DFT results

ZnInGa2 [P4/mmm]
functional: DFT-r2SCAN
interband ε2 (3 eV): 4.5
interband ε2 (5 eV): 0.99

ScPd9In2 [P4/mmm]
functional: DFT-r2SCAN
interband ε2 (0.5 eV): 67
interband ε2 (0.75 eV): 45
interband ε2 (1 eV): 30
interband ε2 (1.25 eV): 21
interband ε2 (1.5 eV): 24
interband ε2 (2 eV): 29

Sr2Pt2Cd [Immm]
functional: DFT-r2SCAN
interband ε2 (3 eV): 7.8
interband ε2 (5 eV): 5.1

TiTaNbMo [Imm2]
functional: DFT-r2SCAN
interband ε2 (0.5 eV): 99
interband ε2 (0.75 eV): 59
interband ε2 (1 eV): 44
interband ε2 (1.25 eV): 34
interband ε2 (1.5 eV): 31
interband ε2 (2 eV): 20

La3MoC3 [Cmcm]
functional: DFT-r2SCAN
interband ε2 (3 eV): 11
interband ε2 (5 eV): 6.8

Mg2Pd4InSb [R-3m]
functional: DFT-r2SCAN
interband ε2 (0.5 eV): 57
interband ε2 (0.75 eV): 29
interband ε2 (1 eV): 19
interband ε2 (1.25 eV): 11
interband ε2 (1.5 eV): 6.6
interband ε2 (2 eV): 4.0

Sc2Mg2AgAu2Zn [P-4m2]
functional: DFT-r2SCAN
interband ε2 (3 eV): 9.3
interband ε2 (5 eV): 8.0

YNi4B2 [P4_2/mnm]
functional: DFT-r2SCAN
interband ε2 (0.5 eV): 72
interband ε2 (0.75 eV): 43
interband ε2 (1 eV): 36
interband ε2 (1.25 eV): 43
interband ε2 (1.5 eV): 37
interband ε2 (2 eV): 20

NbNi2TeSe2 [P21/m]
functional: r2SCAN+rVV10
interband ε2 (3 eV): 12
interband ε2 (5 eV): 6.8

MgIrAgZn [F-43m]
functional: DFT-r2SCAN
interband ε2 (3 eV): 7.5
interband ε2 (5 eV): 4.1

HfZrRuRh [F-43m]
functional: DFT-r2SCAN
interband ε2 (0.5 eV): 70
interband ε2 (0.75 eV): 35
interband ε2 (1 eV): 20
interband ε2 (1.25 eV): 17
interband ε2 (1.5 eV): 19
interband ε2 (2 eV): 13

Sr2Au3Zn4Sn [P-4m2]
functional: DFT-r2SCAN
interband ε2 (3 eV): 5.4
interband ε2 (5 eV): 5.5